compound; symmetry; system; theory; result
La-Pt-Ga compound La2Pt5Ga4; Fmmm; -; r²SCAN; "energy above hull 55 meV/atom; cohesive energy 5.31 eV/atom; states at Fermi level 0.43 per eV per atom; unenhanced Sommerfeld coefficient 11.1 mJ/(mol K²); density 11.94 g/cm³; formation energy with spin-orbit coupling -0.964 eV/atom"
Zr-Co-Bi compound Zr2CoBi; P21/m; -; r²SCAN; "energy above hull 74 meV/atom; cohesive energy 4.94 eV/atom; states at Fermi level 0.56 per eV per atom; unenhanced Sommerfeld coefficient 5.28 mJ/(mol K²); density 8.92 g/cm³; formation energy with spin-orbit coupling -0.317 eV/atom"
Cu2MgSiTe3S; Cm; -; r2SCAN+rVV10; "vibrational entropy (50 K) 43.2 J/(mol K); vibrational entropy (100 K) 109.6 J/(mol K); vibrational entropy (200 K) 213.6 J/(mol K); vibrational entropy (298 K) 284.8 J/(mol K); vibrational entropy (600 K) 418.4 J/(mol K); vibrational entropy (1000 K) 519.2 J/(mol K)"
magnesium cadmium zinc telluride MgCdZn2Te4; I-42m; -; r2SCAN+rVV10; "vibrational entropy (50 K) 61.6 J/(mol K); vibrational entropy (100 K) 143.2 J/(mol K); vibrational entropy (200 K) 259.2 J/(mol K); vibrational entropy (298 K) 334.4 J/(mol K); vibrational entropy (600 K) 470.4 J/(mol K); vibrational entropy (1000 K) 572.0 J/(mol K)"
titanium niobium silicide Ti2NbSi; Cmcm; -; r²SCAN; "energy above hull 26 meV/atom; cohesive energy 5.63 eV/atom; states at Fermi level 0.66 per eV per atom; unenhanced Sommerfeld coefficient 6.28 mJ/(mol K²); density 5.52 g/cm³"
Sr2Pt6SnSi; C2/m; -; r²SCAN; "energy above hull 84 meV/atom; cohesive energy 5.35 eV/atom; states at Fermi level 0.28 per eV per atom; unenhanced Sommerfeld coefficient 6.6 mJ/(mol K²); density 11.48 g/cm³; formation energy with spin-orbit coupling -0.749 eV/atom"
Cu-Ag-Zn-Ga compound CuAgZnGa; F-43m; -; r²SCAN; "energy above hull 121 meV/atom; cohesive energy 2.74 eV/atom; states at Fermi level 0.19 per eV per atom; unenhanced Sommerfeld coefficient 1.76 mJ/(mol K²); density 8.80 g/cm³"
LaNiAu; P21/c; -; r²SCAN; "energy above hull 68 meV/atom; cohesive energy 4.57 eV/atom; states at Fermi level 0.59 per eV per atom; unenhanced Sommerfeld coefficient 4.17 mJ/(mol K²); density 10.59 g/cm³; formation energy with spin-orbit coupling -0.580 eV/atom"
nickel silver arsenide NiAgAs2; P-3m1; -; r²SCAN; "energy above hull 112 meV/atom; cohesive energy 3.41 eV/atom; states at Fermi level 0.33 per eV per atom; unenhanced Sommerfeld coefficient 3.08 mJ/(mol K²); density 7.67 g/cm³"
barium magnesium germanide BaMg4Ge3; P4/mmm; -; GGA-PBEsol; "mean linear thermal expansion coefficient at 300 K 15.61 10⁻⁶/K; mean Grüneisen parameter at 300 K 1.394; heat capacity at constant pressure at 300 K 192.16 J/(mol K); entropy at 298.15 K 269.12 J/(mol K)"
Cu-Zn-Ga compound Cu5ZnGa2; P4/mmm; -; r²SCAN; "energy above hull 32 meV/atom; cohesive energy 3.42 eV/atom; states at Fermi level 0.23 per eV per atom; unenhanced Sommerfeld coefficient 4.32 mJ/(mol K²); density 8.71 g/cm³"
Hf-Pt-Zn compound Hf2Pt4Zn3; C2/m; -; r²SCAN; "energy above hull 52 meV/atom; cohesive energy 5.28 eV/atom; states at Fermi level 0.28 per eV per atom; unenhanced Sommerfeld coefficient 5.85 mJ/(mol K²); density 15.61 g/cm³; formation energy with spin-orbit coupling -0.832 eV/atom"
Co-Ni-Cu compound CoNi4Cu5; C2/m; (100) surface plane, 12.4 Å thin film; PBEsol+DMFT; electronic heat capacity coefficient γ 128.6 mJ/(mol K²)
Ba-Pt-Zn compound BaPtZn2; R3m; -; r²SCAN; "energy above hull 2 meV/atom; cohesive energy 3.26 eV/atom; states at Fermi level 0.56 per eV per atom; unenhanced Sommerfeld coefficient 5.32 mJ/(mol K²); density 7.95 g/cm³; formation energy with spin-orbit coupling -0.581 eV/atom"
Cr-Ir compound CrIr3; Pm-3m; (110) biaxial strain, ε∥ = +1.5%, ε⊥ = 0; PBEsol+DMFT; electronic heat capacity coefficient γ 19.904 mJ/(mol K²)
La2MgPd3Ge4; P-4m2; -; r²SCAN; "energy above hull 19 meV/atom; cohesive energy 4.57 eV/atom; states at Fermi level 0.39 per eV per atom; unenhanced Sommerfeld coefficient 9.3 mJ/(mol K²); density 7.55 g/cm³"